First-principles data

Within r²SCAN+rVV10, KAgReCl6 (space group P-31c) is found to have a distance to the next valence band of its spin of 0.00 eV.